Zr6GaBi2 [P-62m] by DFT-r2SCAN → ħω_max 36 meV
Cu6 Zn1 [R3̄] by DFT-r2SCAN → ħω_max 31 meV
Cu3 Ni1 [Cmmm] by DFT-r2SCAN → ħω_max 35 meV
Pd4 Y3 [R3̄] by DFT-r2SCAN → ħω_max 22 meV